Computed values

Compound; Symmetry; Functional; Calculated Eg [eV]
Zn2AuMg6; P-3m1, trigonal; DFT (r2SCAN); 0.00
Sn3HfS3Se5; P3m1, trigonal; HSE03; 1.04
Sc5Rh6Ga; Immm; DFT (r2SCAN); 0.00
ZnTi8C4; I4/m, tetragonal; DFT (PBEsol); 0.00